Calculated properties

According to r2SCAN+rVV10, Cu2SnCl6 (space group R3) has a ΔE$_{hull}$ of 0.0 meV atom⁻¹, a cohesive energy per atom of 3.14 eV/atom, a ρ of 3.73 g/cc and a formation energy E$_{f}$ calculated with spin–orbit coupling (SOC) of -0.955 eV/atom.
According to r2SCAN+U, orthorhombic NaTiF$_{4}$ (space group No. 60) has a bulk-to-shear modulus ratio of 2.20, a longitudinal speed of sound of 5.27 km/s, a shear sound velocity of 2.80 km/s, a v$_{m}$ of 3.13 km/s, a θ$_{Debye}$ of 395 K and a minimum lattice thermal conductivity of 1.1 W/mK.
According to r2SCAN+rVV10, rhombohedral CaSn$_{3}$Br$_{8}$ (space group No. 166) has a single-layer electron affinity of 3.84 eV, a vertical distance between the top and bottom atoms of a layer of 3.37 Å, a lattice strain on going from bulk to free-standing monolayer of -0.6 %, a bulk layer spacing d of 6.24 Å and a distance of closest approach between atoms of different layers of 3.85 Å.
According to r2SCAN, KBi(SO4)2 (space group R32) has a volume of 14.5 Å³ per atom.
At the r2SCAN level, MnNb2Te4 (space group C2/m) shows a volume of 25.0 Å³ per atom.
According to r2SCAN+SOC, trigonal K$_{2}$MgRuH$_{6}$ (space group No. 164) has a valence-band spin splitting of 0.00 meV, a spin-splitting parameter α of the valence band of 0.00 eV Å, a magnitude of the conduction-band spin splitting of 0.00 meV and a CB spin-splitting coefficient α of 0.00 eV Å.
At the r2SCAN level, monoclinic Rb$_{3}$OsO$_{4}$(OH)$_{2}$ (space group No. 11) shows a hole effective mass along b of 6.5 m0 and a hole mass 8° off the c-axis of 18 m0.
At the r2SCAN+U shifted to the HSE06 gap level, tetragonal Fr$_{2}$MnF$_{5}$ (space group No. 123) shows an index of refraction at 589 nm for light polarized perpendicular to the c-axis of 1.53 and a refractive index along the c axis at 589 nm of 1.49.
According to r2SCAN, tetragonal Sn$_{4}$O$_{5}$ (space group No. 87) has a lowest optical-branch frequency at the BZ center (negative for an imaginary mode) of -321.9 1/cm.
At the r2SCAN level, triclinic NaCuZr$_{2}$F$_{11}$ (space group No. 2) shows a m(Cu) of 0.80 μ_B.
At the r2SCAN+rVV10 level, amorphous Si82Zr18 oxynitride with 67% N (remark: a learned potential made the glass) shows a Cahill minimum lattice thermal conductivity at 300 K of 1.4 W/mK, a glass-limit thermal conductivity from Cahill's formula for T ≫ Θ$_{D}$ of 1.8 W/mK, a longitudinal sound velocity of 8.05 km/s and a shear-wave velocity V$_{S}$ of 4.46 km/s.
According to r2SCAN+DMFT at 600 K with a fixed double counting, hexagonal LuTi$_{3}$Nb$_{2}$Mn$_{12}$ (space group No. 189) (double counting: fixed, bands: r2scan, kelvin: 600) has a DMFT magnetic-ion character of the band-edge states (lesser of the two edge values, 0 if there is no gap or a broad band defines it) of 0.00 %.